DFT results

| compound | theory | spacing [Å] |
|---|---|---|
| yttrium(0001)/calcium fluoride (111) | r2SCAN+rVV10 | 2.30 |